First-principles data

| Formula | Space group | Method | Superconducting coherence length in the clean limit [nm] | λ⟨ω²⟩ [meV²] | Relative width of the superconducting gap distribution on the Fermi surface [%] | Clean-limit London penetration depth [nm] | ω_log [meV] |
|---|---|---|---|---|---|---|---|
| TiOF (titanium(III) oxyfluoride) | P4/mmm, No. 123 | PBEsol | 261 | 636 | 370 | 45 | 28.2 |
| CuAl2-type Ta2Ni | - | PBEsol | 108 | 178 | 47 | 63 | 14.2 |